{"formula": "Ti3TaC4", "sg": "Pm-3m", "xc": "r²SCAN", "conventional cell volume [Å³]": 83.20, "number of atoms in the cell": 8, "volume per atom [Å³]": 10.40}
{"formula": "KGaCr2O8", "sg": "P-3", "xc": "r²SCAN", "volume of the conventional unit cell [Å³]": 170.2, "number of formula units Z": 1}
{"formula": "GaSi3", "sg": "Cmce", "xc": "r²SCAN", "cell volume V [Å³]": 3226, "number of atoms in the cell": 160, "volume per atom [Å³]": 20.16}
{"formula": "InBAsSb", "sg": "P4/mmm", "xc": "GGA-PBEsol", "unit cell volume [Å³]": 80.40, "number of formula units Z": 1}